Calculated properties

According to r²SCAN, chalcopyrite AgGaS2 [I-42d] has a volume of the conventional unit cell of 343.8 Å³, a number of formula units Z of 4 and a volume per atom of 21.49 Å³.

At the PBEsol level, trigonal TiGe3O8 [No. 156] shows a unit-cell volume (12 atoms) of 260.6 Å³ and a volume per atom of 21.72 Å³.

At the PBEsol level, rhombohedral potassium niobate shows a cell volume V (hexagonal axes) of 192.4 Å³ and a number of formula units Z of 3.

At the r²SCAN level, orthorhombic GaZnNa [No. 74] shows a unit cell volume of 224.9 Å³ and a number of formula units Z of 4.

According to r²SCAN, cubic Al4EuLa [No. 216] has a unit cell volume of 527.5 Å³ and a number of atoms in the cell of 24.

According to r2SCAN+rVV10, RbK2MgBr5 [Immm] has a volume of the conventional unit cell of 602.6 Å³ and a number of atoms in the cell of 18.

At the PBEsol+U level, Sr2FeRuO6 [Fm-3m] shows a unit cell volume (40 atoms) of 479.1 Å³ and a volume per atom of 11.98 Å³.

According to r²SCAN, tetragonal In2NaRbTe4 [No. 124] has a conventional cell volume of 550.9 Å³ and a number of formula units Z of 2.

According to r²SCAN, tetragonal Ga4AuCuLa6 [No. 139] has a cell volume (Z = 2) of 636.4 Å³.

At the PBEsol+D3 level, orthorhombic CN2OS2 [No. 19] (remark: doubtful: it relaxed to a cell whose proportions differ from the given one's by over 8%) shows a unit cell volume of 362.5 Å³ and a number of formula units Z of 4.

According to PBEsol, MgSbSe2I [C2/m] has a unit cell volume (Z = 4) of 537.2 Å³.

At the HSE12+SOC level, TiGeTe4 [P21212] shows a cell volume of 344.5 Å³, a number of atoms in the cell of 12 and a volume per atom of 28.71 Å³.

According to PBEsol, SrCa3Pd2Ni2As8 [Cm] has a unit cell volume of 630.5 Å³, a number of formula units Z of 2 and a volume per atom of 19.70 Å³.

According to PBE, CdZn3S3Te [Pmm2] has a cell volume of 190.3 Å³ and a number of formula units Z of 1.

At the r²SCAN level, Ti3Os2C2 [R-3m] shows a cell volume V (hexagonal axes) of 256.8 Å³ and a number of formula units Z of 3.

According to r²SCAN, triclinic Ti3Zr12Pb16AgO48 [No. 1] has a unit cell volume (80 atoms) of 1131 Å³ and a volume per atom of 14.14 Å³.